At the r2SCAN+U level, NiGeO3 (space group R-3) shows an effective mass of holes in the a–b plane of 5.6 m_0 and an effective hole mass along the crystallographic c axis of 21 m_0.
According to r2SCAN+U, WCaLiF8 (space group I-4) has an effective mass of holes in the a–b plane of 17 m_0.
According to r2SCAN, Sr2YbOsO6 (space group P21/c) has a b-axis hole mass mh,b of 2.1 m_0 and a mh* along a of 3.0 m_0.
According to r2SCAN+rVV10, C13H13NO4 (space group P-1) has a hole eff. mass (10° from [101]) of 28 m_0.
At the r2SCAN level, Ba2PdO6H6 (space group P2_1/c) shows a hole eff. mass (4° from a) of 20 m_0, a b-axis hole mass mh,b of 29 m_0 and a hole effective mass at 4° from the c* axis of 39 m_0.
According to r2SCAN+rVV10, LiTlDyCl5 (space group C2/c) has a mh* (18° from a*) of 0.63 m_0, a b-axis hole mass mh,b of 2.4 m_0 and a m* of holes at 18° from the c-axis of 8.7 m_0.
According to r2SCAN+U, Sr2FeO3Cl (space group P4/nmm) has an effective mass of holes in the a–b plane of 0.83 m_0.
At the r2SCAN+rVV10 level, C13H23BN2 (space group P2_1) shows a b-axis hole mass mh,b of 8.1 m_0 and a hole eff. mass (4° from a) of 11 m_0.
According to r2SCAN+rVV10, Rb2(N3)I (space group P4/mbm) has an effective mass of holes in the a–b plane of 1.9 m_0 and an effective hole mass along the crystallographic c axis of 27 m_0.
According to r2SCAN+rVV10, Cs5PTe (space group P4/mmm) has an effective mass of holes in the a–b plane of 0.68 m_0 and an effective hole mass along the crystallographic c axis of 6.7 m_0.
According to r2SCAN+rVV10, Ce2LaRb3S6 (space group C2/m) has a b-axis hole mass mh,b of 42 m_0 and a mh* along a of 42 m_0.
According to r2SCAN+rVV10, Ba5P3H (space group P6_3/mcm) has an effective mass of holes in the a–b plane of 0.51 m_0 and an effective hole mass along the crystallographic c axis of 0.23 m_0.
At the r2SCAN+rVV10 level, Lu2Se3 (space group Fddd) shows a b-axis hole mass mh,b of 0.65 m_0, a mh* along a of 0.67 m_0 and an effective hole mass along the crystallographic c axis of 0.75 m_0.
According to r2SCAN+U, RuCr3Sr8O16 (space group I422) has an effective mass of holes in the a–b plane of 1.6 m_0.
At the r2SCAN+rVV10 level, ZnRbSbCl6 (space group P312) shows an effective mass of holes in the a–b plane of 21 m_0 and an effective hole mass along the crystallographic c axis of 24 m_0.
At the r2SCAN+rVV10 level, C20H14I2N4O2 (space group P-1) shows a hole eff. mass (19° from [1−10]) of 0.83 m_0 and a hole eff. mass (7° from [110]) of 6.8 m_0.